At the r²SCAN level, ErCo3P2 (space group Pmmn, no. 59) shows a total moment (4f moments not included) of 1.1 μB per formula unit, a magnetization excluding 4f moments of 0.17 T and a percentage spin polarisation at EF without 4f moments of 13.
According to r²SCAN+U, Ba4Nd2Cu2O9 (space group P-4n2, no. 118) has a total moment (4f moments not included) of 0.00 μB per formula unit.
At the r²SCAN+U level, A-site-ordered perovskite HoCu3Fe4O12 (space group Im-3, no. 204) shows a total moment (4f moments not included) of 0.00 μB per formula unit.
At the r²SCAN+rVV10 level, NdUBr6 (space group Amm2) shows a total moment (4f moments not included) of 3 μB per formula unit and a magnetization excluding 4f moments of 0.15 T.